{"formula": "hexagonal close-packed Os", "xc": "DFT (PBEsol)", "elastic Debye temperature [K]": 480.7, "lab value": "Debye temperature = 500 K (hexagonal)"}
{"formula": "α-NaN3", "xc": "r2SCAN meta-GGA", "static permittivity": 4.6, "lab value": "NaN3 (R-3m): static permittivity = 6.4"}
{"formula": "cotunnite-type BaBrCl", "case": "temperature: 300", "xc": "Boltzmann equation in PET-MAD, on a structure that the potential relaxed and DFT didn't", "share of the lattice thermal conductivity that is tunnelling between modes at 300 K by the Boltzmann equation in a learned potential [%]": 12, "share of the heat-carrying phonons' scattering that is by four-phonon collisions at 300 K by the Boltzmann equation in a learned potential [%]": 18, "free path beyond which half of the heat is carried at 300 K by the Boltzmann equation in a learned potential [nm]": 8.8}
{"formula": "Lu4O5S", "sg": "P-3m1", "xc": "r2SCAN meta-GGA", "volume [Å³/atom]": 14.0}
{"formula": "RbNa2Cd3As3", "sg": "P63/mcm", "xc": "r2SCAN meta-GGA", "density [g/cm³]": 4.61, "energy above competing phases [meV/atom]": 82, "cohesive energy [eV/atom]": 2.07}
{"formula": "Zn2SrGe2", "sg": "I4/mmm", "xc": "PBEsol, harmonic", "lowest optical phonon at Γ (negative if imaginary) by PBEsol [cm⁻¹]": -40, "highest phonon at Γ without the LO shift by PBEsol [cm⁻¹]": 236, "lowest phonon among the waves that double the cell (negative if imaginary) by PBEsol [cm⁻¹]": 19, "most imaginary phonon (negative, or 0 if there is none) by PBEsol [cm⁻¹]": -40, "top of the phonon spectrum by PBEsol [cm⁻¹]": 236}
{"formula": "ordered Hf0.5Zr0.5NbN2", "sg": "Cmmm", "xc": "DFT (PBEsol)", "volume [Å³/atom]": 11.0}
{"formula": "L12-ordered Pd3Co", "xc": "DFT (PBE)", "density [g/cm³]": 10.88, "energy above competing phases [meV/atom]": 49, "cohesive energy [eV/atom]": 3.99, "states at Fermi level [per eV per atom]": 1.61}
{"formula": "NiHfGe", "sg": "F-43m", "xc": "DFT (PBEsol)", "hole mass (harmonic mean over directions) [m_e]": 0.532, "shear modulus (Hill average) [GPa]": 91.00, "Young's modulus (Hill average) [GPa]": 229.4, "elastic constant C11 [GPa]": 275.4, "elastic constant C12 [GPa]": 101.8}
{"formula": "Hg3PoF6", "sg": "R-3", "xc": "optB86b-vdW", "density [g/cm³]": 7.97}
{"formula": "MoCu", "sg": "P4/mmm", "xc": "DFT (PBEsol)", "resistivity times mean free path, ρλ (in the basal plane) [10⁻¹⁶ Ω m²]": 4.747, "resistivity times mean free path, ρλ (along c) [10⁻¹⁶ Ω m²]": 11.91}
{"formula": "KO3Br", "sg": "R3m", "xc": "PBEsol+D3(BJ)", "mean electronic relative permittivity": 2.923, "long-wavelength refractive index (mean over directions)": 1.710, "birefringence (extraordinary less ordinary index)": -0.137, "lab value": "refractive index = 1.68 (rhombohedral, single crystal, at 589 nm, in the basal plane)"}
{"formula": "A15 SnNb3", "xc": "DFT (PBE)", "density of states within about 0.2 eV of the Fermi level [states/eV per atom]": 1.449}
{"formula": "ordered GaSb0.25As0.75", "sg": "P-43m", "xc": "DFT (PBE)", "density [g/cm³]": 5.14, "energy above competing phases [meV/atom]": 24, "cohesive energy [eV/atom]": 3.04, "states at Fermi level [per eV per atom]": 0.002}
{"formula": "BaTe2S", "sg": "Cmcm", "xc": "optB86b-vdW", "net moment [μB/atom]": 0.00}
{"formula": "CuScGe", "sg": "P4/nmm", "xc": "DFT (PBEsol)", "phonon-limited resistivity at 300 K along the best direction [μΩ cm]": 15.95, "ratio of the highest to the lowest resistivity by direction": 2.98, "phonon-limited resistivity at 77 K by Ziman's formula [μΩ cm]": 2.72, "rise of the phonon-limited resistivity with temperature at 300 K [% per K]": 0.37, "Drude lifetime of the electrons at 300 K [fs]": 23.3, "plasma energy in PBEsol [eV]": 3.20}